First-principles data

SnW2Se6 (P3, trigonal) by r2SCAN+rVV10 → magnetic moment per formula unit 0.00 μB
Cu2RhCo4Ni (P4/mmm, tetragonal) by DFT-PBEsol (remark: another spin order may be lower) → magnetic moment per formula unit 8.16 μB
VSnO4 (Cmmm, orthorhombic) by r2SCAN+D3(BJ)-ATM → magnetic moment per formula unit 1.00 μB
FeCo (Pnma, orthorhombic) by DFT-PBEsol (remark: another spin order may be lower) → magnetic moment per formula unit 4.06 μB
Ca2NiSn2 (C2/m, monoclinic) by DFT-r2SCAN → magnetic moment per formula unit 0.00 μB
GdNi5 (F-43m, cubic) by DFT-r2SCAN → magnetic moment per formula unit 4.55 μB
Ti2GeO6 (P42/mnm, tetragonal) by r2SCAN+U → magnetic moment per formula unit 0.00 μB
Na2HgIn3 (P3m1) by DFT-r2SCAN → magnetic moment per formula unit 0.00 μB
NdSn4Sb4 (P-3m1) by DFT-PBEsol (remark: 4f moments left out) → magnetic moment per formula unit 0.00 μB
laitakarite (Bi4Se2S) by r2SCAN+D4 → magnetic moment per formula unit 0.00 μB
CrCu3TeSe3 (R3m, rhombohedral) by DFT-PBEsol (remark: another spin order may be lower) → magnetic moment per formula unit 1.00 μB
In2Al2V2O9 (Pbam, orthorhombic) by PBE+U (remark: another spin order may be lower) → magnetic moment per formula unit 2.00 μB
SmMoO4Cl (C2/m, monoclinic) by DFT-HSE06 (remark: 4f moments left out) → magnetic moment per formula unit 0.00 μB
CsBaP7 (P21/m) by r2SCAN+rVV10 → magnetic moment per formula unit 0.00 μB
Sc3Mn2Si3 (Cmcm, orthorhombic) by DFT-r2SCAN → magnetic moment per formula unit 0.00 μB
Sc3CrO6 (R-3) by PBE+D3 (remark: in its own antiferromagnetic order) → magnetic moment per formula unit 0.00 μB